Crystal	Space group	Functional	Result
Sn<sub>3</sub>CuBa<sub>2</sub>	Fmmm	r²SCAN	real part of the dielectric constant at a wavelength of 633 nm 2.9; Im(ε) at 633 nm 17
Ca<sub>3</sub>N	P6<sub>3</sub>/mcm	r²SCAN+rVV10	unscreened Drude plasma energy 3.34 eV; minimum principal-axis bare plasma energy ħω_p,min 2.79 eV; first (lowest) plasmon energy 2.12 eV; spectral width of the transmission window above the plasmon 0.11 eV; plasmonic quality factor −ε<sub>1</sub>/ε<sub>2</sub> at 633 nm 1.8; absorptance averaged over the solar spectrum in the opaque limit 46 %